Simulation summary

When Co2Cu2Ni [C2/m, No. 12] is calculated with DFT-PBEsol, the volume of the conventional unit cell (10 atoms) is 107.7 Å³ and the volume per atom is 10.77 Å³.

When Ga3AlN4 [P3m1, No. 156] is calculated with MACE-MPA-0 (machine-learned potential), the conventional cell volume is 91.54 Å³ and the number of atoms in the cell is 8.

When Li2Tl2STe3 [C2, No. 5] is calculated with HSEsol, the conventional cell volume (16 atoms) is 480.7 Å³.

We ran SevenNet-0+D3(BJ) (machine-learned potential) on magnesium metagermanate (MgGeO3) [P2_1/m, No. 11] and found that its conventional cell volume (10 atoms) is 121.4 Å³.

We ran HSE03 on MoCoRhCu [I-4m2] and found that its unit-cell volume (8 atoms) is 100.6 Å³.

When AuCu2 [C2/m, No. 12] is calculated with DFT-HSE06, the cell volume V is 167.4 Å³ and the number of formula units Z is 4.

When Mg2HgZn2O5 [R3m, No. 160] is calculated with PW91, the volume of the conventional unit cell (hexagonal axes, 30 atoms) is 400.7 Å³.

When PdPt3Te5Se3 [R3, No. 146] is calculated with DFT-r2SCAN, the unit cell volume (hexagonal axes) is 819.4 Å³ and the number of formula units Z is 3.

We ran rev-vdW-DF2 on GeAs2Te4 [P6_3mc, No. 186] and found that its volume of the unit cell (Z = 2) is 395.6 Å³.

When CsPbI2Br [Cmc21] is calculated with PET-OMAD-S (machine-learned potential), the conventional cell volume is 828.7 Å³, the number of atoms in the cell is 20 and the volume per atom is 41.43 Å³.

We ran vdW-DF-cx on TaNbW2 [Pmmm] and found that its cell volume is 66.48 Å³ and its number of formula units Z is 1.

When TlAgTe [P-6m2, No. 187] is calculated with DFT (LDA), the unit cell volume (3 atoms) is 83.39 Å³.

When scandium sulfate (Sc2(SO4)3) [R-3c, No. 167] is calculated with r2SCAN+rVV10, the unit cell volume (hexagonal axes) is 1476 Å³ and the number of formula units Z is 6.

We ran rVV10 on Hf4NbS8Te2 [P3m1, No. 156] and found that its volume of the unit cell is 355.9 Å³, its number of formula units Z is 1 and its volume per atom is 23.73 Å³.

When Y2AlGaO4S2 [I4mm, No. 107] is calculated with MACE-MPA-0+D3(BJ) (machine-learned potential), the cell volume V (20 atoms) is 297.8 Å³.

When Nb3CoNi2Si3 [P3m1, No. 156] is calculated with DFT-r2SCAN, the unit cell volume is 136.3 Å³ and the number of atoms in the cell is 9.